DFT results

r2SCAN+rVV10 and r2SCAN predicts that SnSr<sub>2</sub>SeS<sub>3</sub> [Ama2, No. 40] has a C44 of 13.5 GPa, a C55 of 13.2 GPa and a C66 of 21.5 GPa.
r2SCAN+U gives ScMnF<sub>5</sub> [C2/c, No. 15] (remark: elastically unstable) a C46 of 7.6 GPa.
r2SCAN+rVV10 predicts that HgCdTe2 [Pbcn] has a C44 of 8.7 GPa, a C55 of 23.9 GPa and a C66 of 5.9 GPa.
r2SCAN meta-GGA gives AgCu<sub>2</sub>PdSc<sub>4</sub> [R-3m, No. 166] a C11 of 153 GPa, a C12 of 76.2 GPa, a C13 of 70.9 GPa, a C33 of 159 GPa, a C44 of 33.7 GPa and a C14 of -5.7 GPa.
r2SCAN meta-GGA predicts that BaSr2LaRh [P4/mmm] has a C11 of 35.8 GPa, a C12 of 8.0 GPa, a C13 of 17.0 GPa, a C33 of 59.8 GPa, a C44 of 14.4 GPa and a C66 of 6.2 GPa.
r2SCAN+rVV10 and r2SCAN gives C<sub>6</sub>H<sub>16</sub>Cl<sub>2</sub>N<sub>2</sub>O<sub>3</sub> [P2<sub>1</sub>, No. 4] a C46 of 1.3 GPa.
r2SCAN meta-GGA gives Ag<sub>2</sub>Mg<sub>5</sub>Y [Immm, No. 71] a C11 of 51.2 GPa, a C12 of 47.1 GPa, a C13 of 45.1 GPa, a C22 of 83.9 GPa, a C23 of 36.4 GPa and a C33 of 90.6 GPa.
r2SCAN+rVV10 gives C<sub>10</sub>H<sub>14</sub>INO<sub>3</sub> [P-1, No. 2] a C45 of 0.4 GPa, a C46 of 0.7 GPa and a C56 of -2.5 GPa.
r2SCAN meta-GGA predicts that RhMnP [P-62m, No. 189] has a C11 of 287 GPa, a C12 of 128 GPa, a C13 of 113 GPa, a C33 of 252 GPa and a C44 of 75.6 GPa.
r2SCAN+rVV10 gives IrTeSe<sub>4</sub> [C2/m, No. 12] a C11 of 75.8 GPa, a C12 of 18.6 GPa, a C13 of 36.6 GPa, a C22 of 141 GPa, a C23 of 46.2 GPa and a C33 of 85.1 GPa.
r2SCAN meta-GGA gives InZnRh<sub>2</sub> [Fm-3m, No. 225] a C11 of 256 GPa, a C12 of 146 GPa and a C44 of 94.8 GPa.
r2SCAN meta-GGA predicts that Ba(O<sub>2</sub>)<sub>2</sub> (barium superoxide) [P2<sub>1</sub>/c, No. 14] has a C44 of 13.3 GPa, a C55 of 21.6 GPa, a C66 of 11.2 GPa, a C15 of 0.6 GPa, a C25 of 5.9 GPa and a C35 of 2.8 GPa.
r2SCAN meta-GGA predicts that MgSiB [R3m, No. 160] has a C11 of 302 GPa, a C12 of 44.9 GPa, a C13 of 23.3 GPa, a C33 of 167 GPa, a C44 of 33.0 GPa and a C14 of -11.7 GPa.
r2SCAN meta-GGA predicts that ZnAuPt<sub>2</sub> [P4/mmm, No. 123] has a C11 of 288 GPa, a C12 of 141 GPa, a C13 of 181 GPa, a C33 of 226 GPa, a C44 of 61.5 GPa and a C66 of 39.4 GPa.
As measured, Er (P63/mmc) has a C11 of 84.1 GPa (hexagonal, single crystal, 298 K), a C12 of 30.5 GPa (hcp, single crystal, 298 K), a C13 of 22.7 GPa (hcp, single crystal, 298 K, adiabatic), a C33 of 85.54 GPa (hexagonal, single crystal, 298 K) and a C44 of 27.4 GPa (hexagonal, single crystal, 298 K). r2SCAN meta-GGA predicts that hcp erbium has a C11 of 90.2 GPa, a C12 of 30.6 GPa, a C13 of 17.4 GPa, a C33 of 88.0 GPa and a C44 of 31.3 GPa.
r2SCAN meta-GGA predicts that HgAg<sub>2</sub>O<sub>2</sub> [P4<sub>3</sub>2<sub>1</sub>2, No. 96] has a C11 of 61.7 GPa, a C12 of 37.7 GPa, a C13 of 54.1 GPa, a C33 of 105 GPa, a C44 of 18.4 GPa and a C66 of 9.5 GPa.
r2SCAN+rVV10 predicts that C<sub>13</sub>H<sub>10</sub>ClNO<sub>3</sub>S [P-1, No. 2] has a C44 of 9.8 GPa, a C55 of 9.4 GPa, a C66 of 4.7 GPa, a C14 of 0.2 GPa, a C15 of 0.2 GPa and a C16 of 0.4 GPa.
r2SCAN meta-GGA gives Mo<sub>6</sub>W<sub>5</sub>Zr [Immm, No. 71] a C11 of 430 GPa, a C12 of 161 GPa, a C13 of 216 GPa, a C22 of 481 GPa, a C23 of 161 GPa and a C33 of 435 GPa.
r2SCAN meta-GGA predicts that BaLaBS4 [P21/m] has a C46 of -3.8 GPa.
r2SCAN meta-GGA predicts that Pt<sub>4</sub>Mg<sub>3</sub>Sc<sub>2</sub> [C2/m, No. 12] has a C44 of 37.9 GPa, a C55 of 43.3 GPa, a C66 of 72.0 GPa, a C15 of 21.5 GPa, a C25 of -17.1 GPa and a C35 of -20.5 GPa.
r2SCAN meta-GGA gives MnSc<sub>3</sub>C<sub>4</sub> [Immm, No. 71] a C44 of 132 GPa, a C55 of 122 GPa and a C66 of 131 GPa.
r2SCAN+rVV10 predicts that Ti<sub>2</sub>MnSe<sub>6</sub> [C2/m, No. 12] has a C46 of 13.6 GPa.
r2SCAN meta-GGA predicts that La<sub>6</sub>Ge<sub>2</sub>RuS<sub>14</sub> [P3, No. 143] has a C11 of 111 GPa, a C12 of 38.9 GPa, a C13 of 43.9 GPa, a C33 of 88.5 GPa, a C44 of 35.6 GPa and a C14 of -0.5 GPa.
r2SCAN meta-GGA predicts that Ag<sub>2</sub>As<sub>3</sub> [C2/m, No. 12] has a C11 of 117 GPa, a C12 of 38.3 GPa, a C13 of 44.3 GPa, a C22 of 106 GPa, a C23 of 53.8 GPa and a C33 of 69.7 GPa.
r2SCAN meta-GGA predicts that Rh<sub>4</sub>Mg<sub>3</sub>Ge [I4/mmm, No. 139] has a C11 of 272 GPa, a C12 of 93.2 GPa, a C13 of 98.5 GPa, a C33 of 242 GPa, a C44 of 85.2 GPa and a C66 of 79.6 GPa.
r2SCAN meta-GGA predicts that Zn<sub>2</sub>Ag<sub>4</sub>Mg<sub>5</sub> [P-1, No. 2] has a C45 of -0.4 GPa, a C46 of 0.0 GPa and a C56 of 13.1 GPa.
r2SCAN+U predicts that VAl<sub>2</sub>La<sub>3</sub>O<sub>9</sub> [C2/m, No. 12] has a C11 of 348 GPa, a C12 of 120 GPa, a C13 of 141 GPa, a C22 of 389 GPa, a C23 of 109 GPa and a C33 of 363 GPa.
r2SCAN+rVV10 predicts that C<sub>12</sub>H<sub>8</sub>MnN<sub>6</sub>O<sub>5</sub> [P-1, No. 2] has a C11 of 87.1 GPa, a C12 of 21.4 GPa, a C13 of 35.8 GPa, a C22 of 42.3 GPa, a C23 of 29.5 GPa and a C33 of 59.5 GPa.
r2SCAN+rVV10 predicts that CuYCaTe<sub>2</sub>Se [Cmcm, No. 63] has a C11 of 103 GPa, a C12 of 34.6 GPa, a C13 of 25.1 GPa, a C22 of 87.9 GPa, a C23 of 33.8 GPa and a C33 of 93.8 GPa.
r2SCAN+rVV10 predicts that C24H14O4 [P-1] has a C24 of -1.8 GPa, a C25 of 0.6 GPa, a C26 of 9.3 GPa, a C34 of 1.7 GPa, a C35 of 5.3 GPa and a C36 of -0.6 GPa.
r2SCAN meta-GGA predicts that Co<sub>2</sub>Y<sub>3</sub>Ge<sub>3</sub> [Cmcm, No. 63] has a C44 of 59.3 GPa, a C55 of 66.5 GPa and a C66 of 74.3 GPa.
r2SCAN+rVV10 predicts that Y<sub>8</sub>GeSb<sub>3</sub>Te<sub>4</sub> [R-3m, No. 166] has a C11 of 119 GPa, a C12 of 34.0 GPa, a C13 of 47.4 GPa, a C33 of 100 GPa, a C44 of 56.0 GPa and a C14 of -20.2 GPa.